Simulation summary

crystal, space group, functional, result
ZrFe6P4, P-6m2, r²SCAN, unit-cell volume (Z = 1) 131.1 Å³
Pd₉AuBi₂, P4/mmm, r²SCAN, unit-cell volume (12 atoms) 199.7 Å³
CaLaPdCu, F4̄3m, LDA, unit-cell volume 341.8 Å³; number of atoms in the cell 16; volume per atom 21.36 Å³
zinc-blende ZnS, -, LAK, unit-cell volume 163.4 Å³; number of atoms in the cell 8
ScPdCu, Cmcm, r²SCAN, unit-cell volume (Z = 4) 195.5 Å³
WFe3Pd12, P4/mmm, r²SCAN, unit-cell volume (Z = 1) 232.8 Å³
clausthalite (lead(II) selenide), -, PBE, unit-cell volume 245.3 Å³; number of atoms in the cell 8
Ga5AlP5As, Cm, GFN1-xTB (tight binding), unit-cell volume 567.5 Å³; number of formula units Z 2; volume per atom 23.65 Å³
Mg₂Hg₂S₃Se, P3m1, PW91, unit-cell volume 207.0 Å³; number of formula units Z 1
Pr₂Zr₂O₅S₂, I4/mmm, PBEsol, unit-cell volume (Z = 2) 374.0 Å³
titanium(II) sulfide (TiS), R3m, r²SCAN+rVV10, "unit-cell volume (hexagonal axes, Z = 15) 490.8 Å³"
xenotime-type dysprosium orthoarsenate, -, r²SCAN, unit-cell volume (24 atoms) 313.9 Å³
LaNi₂Si₂, I4/mmm, r²SCAN+rVV10, unit-cell volume (Z = 2) 161.3 Å³
TaNbN₂, P6̄, PBE, unit-cell volume 139.2 Å³; number of atoms in the cell 12; volume per atom 11.60 Å³
In₄BiSb₃, I4mm, OFR2, unit-cell volume (16 atoms) 458.7 Å³
LaSi3, Pm-3m, r²SCAN, unit-cell volume (Z = 1) 80.28 Å³